Calculated properties

Formula & Symmetry & Method & Result \\
\hline
Ag3BO3 & R32 & PBEsol & volume of the conventional unit cell (hexagonal axes) 269.4 Å³; number of atoms in the cell 21; volume per atom 12.83 Å³ \\
ScFeSi & Pnma & HSE06 & volume of the conventional unit cell (12 atoms) 172.7 Å³ \\
Ba1 Mo1 Nb2 O6 & Cmcm & r2SCAN & volume of the conventional unit cell 582.4 Å³; number of atoms in the cell 40 \\
Ag7AuAl6 & Amm2 & r2SCAN & volume of the conventional unit cell (28 atoms) 456.9 Å³ \\